Computed values

| Formula | Space group | Functional | ΔHf [eV per atom] |
|---|---|---|---|
| Li4HP5O15 | P-1 | r²SCAN | -2.3 |
| Y2Ir12Si7 | P-3 | r²SCAN | -0.9 |